compound  space group  case  theory  result
CaIrGa5  P4/mmm  -  r2SCAN  DOS at the Fermi level 0.28 per eV per atom
Lu₁.₇₉₂Sc₀.₂₀₈O₃  Ia3̄  randomly mixed alloy  HSE06  calculated band gap in the presence of spin-orbit coupling 5.24 eV
Sc₂IrGe₃  Cm  -  r2SCAN  imaginary part of the dielectric constant due to interband transitions at 3 eV 16; imaginary part of the dielectric constant due to interband transitions at 5 eV 10
Ba₂CeAlS₅  Cmc2₁  -  r2SCAN+rVV10  electron effective mass for density of states calculations 0.64 m0; effective density of states in the conduction band at room temperature 1.3e+19 cm⁻³; gap to the next-higher conduction band in the same spin channel 0.26 eV; DOS effective mass m*_DOS (holes) 24 m0; effective density of states in the valence band at room temperature 3e+21 cm⁻³; energy separation to the next valence band of the same spin 0.00 eV